First-principles data

Co₂Cu₃ in R3̄m, double counting: fixed, bands: r2scan, kelvin: 600 by r2SCAN+DMFT at 600 K with a fixed double counting, paramagnetic → DMFT spectral gap in the paramagnetic state 0.0 eV, maximum persistent local moment μ_loc (one Cartesian component, paramagnetic DMFT) 0.63 μ_B, largest DMFT instantaneous local moment m_inst along the spin quantisation axis 1.54 μ_B
Co₆Al₅Si in Cmmm by r2SCAN+DMFT at 600 K with a fixed double counting, paramagnetic → DMFT spectral gap in the paramagnetic state 0.0 eV, DMFT mass enhancement 1.47, DMFT electronic specific heat coefficient per formula unit 32.1 mJ/(mol K²), largest DMFT instantaneous local moment m_inst along the spin quantisation axis 1.29 μ_B, maximum persistent local moment μ_loc (one Cartesian component, paramagnetic DMFT) 0.20 μ_B
Ba4TiNb3O12 in Im-3m, double counting: following, bands: r2scan, kelvin: 600 by r2SCAN+DMFT at 600 K, paramagnetic → DMFT spectral gap in the paramagnetic state 0.0 eV, DMFT mass enhancement 1.29, DMFT electronic specific heat coefficient per formula unit 20.3 mJ/(mol K²), maximum persistent local moment μ_loc (one Cartesian component, paramagnetic DMFT) 0.24 μ_B, largest DMFT instantaneous local moment m_inst along the spin quantisation axis 1.46 μ_B
Co3Ga2 in P4/mmm by r2SCAN+DMFT at 600 K with a fixed double counting, paramagnetic → DMFT spectral gap in the paramagnetic state 0.0 eV, largest DMFT instantaneous local moment m_inst along the spin quantisation axis 1.73 μ_B, maximum persistent local moment μ_loc (one Cartesian component, paramagnetic DMFT) 1.25 μ_B